DFT results

Task: estimate the derived from diffusion Monte Carlo on cohesion (with LDA's fixed nodes) and from the RPA on formation and cohesion (on r2SCAN's orbitals) result for BaP3 (C2/m).
Answer: shortfall of the RPA's cohesive energy 0.02 eV per atom